W3Mo (Cm) by r2SCAN meta-GGA -> formation energy per atom 0.00 eV per atom
(010)-oriented Tl3PS4 surface (Pnma), top layer Tl, then S by r²SCAN+rVV10 -> E_surf 0.24 J/m2
In3Se4 (R-3m), neutral selenium vacancy, Wyckoff 6c, x = 0, y = 0, z = 0.13, selenium-rich by r²SCAN+rVV10 -> formation enthalpy 2.16 eV
LiTl2AgTe4 (I-4) by r²SCAN+rVV10 -> formation energy per atom -0.31 eV per atom
Cs2TlCuBr5 (Cmc2_1) by r²SCAN+U+rVV10 -> average Bader charge of Cs 0.84 e, average Bader charge of Tl 0.84 e, average Bader charge of Cu 0.56 e, average Bader charge of Br -0.61 e
AgLaOS (001)/orthorhombic BaTiO3 (100) heterostructure by r²SCAN+rVV10 with HSE06 band edges -> valence band offset (AgLaOS relative to BaTiO3) 1.48 eV, conduction band offset (AgLaOS relative to BaTiO3) 0.358 eV
Cr3CoB3 (Cmcm) by r2SCAN meta-GGA -> atomic volume 8.7 Å3/atom
CsFe2P5O16 (Pc) by r²SCAN+U -> average Bader charge of Cs 0.94 e, average Bader charge of Fe 2.08 e, average Bader charge of P 3.88 e, average Bader charge of O -1.53 e